Calculated properties

Formula & Space group & Case & Method & Remark & Result \\
\hline
La₄PPtTe₂ & P2/m & - & r²SCAN+rVV10 & - & interband ε2 at 3 eV 7.4; interband ε2 at 5 eV 8.3 \\
AlLaNiPt & R3m & - & DFT-PBEsol & - & Debye temperature ΘD from the average sound velocity 244.7 K \\
AlGa₃N₃P & P3m1 & - & SevenNet-0 (machine-learned potential) & - & Hill-averaged shear modulus GH 45.81 GPa; polycrystalline Young's modulus (Hill) 120.7 GPa; C11 155.3 GPa; C12 66.22 GPa; C13 85.24 GPa; C33 232.3 GPa \\
ordered FrI₀.₅Cl₀.₅ & R3̄m & - & r²SCAN+rVV10 & - & Vzz at the Fr nucleus 1.62 ×10²¹ V/m²; electric field gradient asymmetry η at the francium nucleus 0.00; Vzz at the I nucleus 2.56 ×10²¹ V/m²; electric field gradient asymmetry η at the iodine nucleus 0.00; I NQCC (absolute value) 42.6 MHz; highest nuclear quadrupole resonance frequency of iodine 12.8 MHz \\
zinc-blende AlAs & - & V_Al & hybrid DFT (HSE06) & further charges may be stable & (+/−) thermodynamic transition level above the valence band edge 0.78 eV; (+/−) thermodynamic transition level below the conduction band edge 1.31 eV; (−/2−) thermodynamic transition level above the valence band edge 1.26 eV; (−/2−) thermodynamic transition level below the conduction band edge 0.84 eV; (2−/3−) thermodynamic transition level above the valence band edge 1.42 eV; (2−/3−) thermodynamic transition level below the conduction band edge 0.67 eV \\
zinc-blende CdSe & F4̄3m & - & r²SCAN+D4 & - & C33 64.2 GPa; C44 22.3 GPa; C66 22.3 GPa \\
C₃Nb₂Sc₂ & C2/m & - & DFT (r2SCAN) & - & density of states at the Fermi energy 0.33 per eV per atom \\
MgPtRhTi & F4̄3m & - & DFT (r2SCAN) & - & perceptual lightness L* 74; a* value 0.00; CIELAB b* -2; CIE 1976 a,b chroma 2 \\
Fm-3m Au(110) on R-3m KErS2(10-14) & - & - & r²SCAN+rVV10 with HSE06 band edges & this method failed a lab check: a barrier's change between two metals on one substrate; 4f levels left out & φBn 1.11 eV; φBp 2.09 eV \\
monoclinic Al₂O₄Sr & - & - & DFT (r2SCAN) & - & Ps 3.8 μC/cm²; upper bound on the polarization switching barrier 9.9 meV atom⁻¹; upper bound to the double-well depth of the polar distortion 9.9 meV atom⁻¹; ideal polarisation reversal field (upper limit) 67.4 MV/cm; nonpolar reference energy per atom above the polar state 9.9 meV atom⁻¹ \\
Al₄CoRu₂ & R3̄m & - & DFT (r2SCAN) & - & lowest Γ-point phonon frequency excluding acoustic modes (imaginary reported as negative) 109.5 1/cm \\
GeO₃Zn ilmenite & - & T/K = 300 & DFT (r2SCAN) & - & κL along a 11 W/(m K); lattice contribution to the b-axis thermal conductivity 11 W/(m K); κL along c 7.1 W/(m K) \\
O₆PuRb₃Tl₂ & C2/m & - & DFT (r2SCAN) & - & formation energy relative to the convex hull 57 meV atom⁻¹; cohesive energy per atom 4.01 eV atom⁻¹; ρ 6.94 g/cm³; ΔHf (incl. SOC) -1.809 eV atom⁻¹ \\
BaZnSi & Pmmm & - & DFT (r2SCAN) & - & reflection dip wavelength λ_dip 520 nm; reflectivity at the dip wavelength 34 % \\
Pd₂Sn₃Y₃ & P6̄2m & - & DFT (r2SCAN) & - & density of states at the Fermi energy 0.46 per eV per atom \\
Ce₂Cs₂S₆Sn & C2/m & - & r²SCAN+rVV10 shifted to the HSE06 gap & - & refractive index along the a axis at 589 nm 1.38; b-axis refractive index at 589 nm 1.40; RI (λ = 589 nm, ⊥ ab plane) 2.28 \\
CuO₄Y₂ & Cmce & (110)-oriented surface, 9.8 Å slab & DFT (r2SCAN) & - & mean nearest-neighbour (NN) spacing 2.017 Å; film thickness measured between the outermost atomic centers 9.086 Å; smallest interatomic separation 1.799 Å \\
BaLi₂Se₄Ti & I4̄2m & - & r²SCAN+rVV10 shifted to the HSE06 gap & - & refractive index at 589 nm (E ⊥ c) 2.59; c-axis refractive index at 589 nm 2.62 \\
AuNaO₁₄S₄ & P2₁/c & (101̄)-oriented surface, outermost layer half a plane of O, subsurface O, S, 2 O, half a plane of O, S, half a plane of O, O, O, NaAu, O, S, O, O, 2 O, half a plane of O and S & DFT (r2SCAN) & - & calculated E_gap at the surface 2.22 eV \\
Be₄NiO₅ & Cmc2₁ & - & r²SCAN+U & - & ρ 3.93 g/cm³; energy above the convex hull of competing phases 32 meV atom⁻¹ \\
AgAs₄Zr₂ & P4̄m2 & - & hybrid DFT (HSE06) & without LO-TO splitting & highest optical phonon frequency at Γ 234 1/cm \\
CuHfSb₂ & I4̄2d & (211)-oriented surface & r²SCAN+rVV10 & perhaps lowered by a distortion & surface formation energy 0.17 J/m2 \\
WIr2 & Cmcm & - & DFT (r2SCAN) & - & W 5d electron count per atom (filled states) 4.9; barycentre of the filled part of the W 5d band referenced to the Fermi energy -3.57 eV; Ir 5d electron count per atom (filled states) 7.8; barycentre of the filled part of the Ir 5d band referenced to the Fermi energy -3.83 eV \\
Pd(111) on NaCl(001) (rock salt structure) & - & - & r²SCAN+rVV10 with HSE06 band edges & - & φBn 3.23 eV \\
Rh₃Y₂Zr & P3̄m1 & (101̄0)-oriented surface, 16.3 Å slab & r²SCAN+SOC & - & workfunction 2.92 eV \\
NiPd₄Pt₄ & I4/mmm & - & DFT (r2SCAN) & - & calculated band gap with SOC 0.00 eV \\
Ga7BN8 & Cm & B on N's site, site 4b at 0.08 0.28 0.53 & hybrid DFT (HSE06) & - & (2+/−) thermodynamic transition level above the valence band edge 1.83 eV; (2+/−) thermodynamic transition level below the conduction band edge 1.59 eV; (−/2−) thermodynamic transition level above the valence band edge 2.81 eV; (−/2−) thermodynamic transition level below the conduction band edge 0.62 eV \\
H₄Mg₂Ru & Cmcm & - & DFT (r2SCAN) & - & largest phonon frequency in the Brillouin zone 1913 1/cm; highest Γ-point LO phonon wavenumber 1909 1/cm; DOS-weighted average phonon frequency ωav 705 1/cm; θD (from mean phonon frequency) 1352 K; largest gap in the phonon spectrum 635 1/cm; ZPE 131.1 meV atom⁻¹ \\
TiPd3Pt4 & I4/mmm & - & DFT (r2SCAN) & - & calculated band gap Eg 0.00 eV \\
Zn2S3 & P21 & - & r²SCAN+rVV10 & - & enthalpy of formation -0.74 eV atom⁻¹ \\
CsTlHgS2 & P2/c & - & r²SCAN+rVV10 & - & CBM effective mass 0.40 mₑ \\
Bi₇In₈P & F4̄3m & - & DFT-PBEsol & - & Hill-averaged shear modulus GH 12.03 GPa; polycrystalline Young's modulus (Hill) 32.63 GPa; C11 49.14 GPa; C12 31.90 GPa; C44 15.05 GPa; highest zone-center phonon frequency of the computed cell 248.0 1/cm \\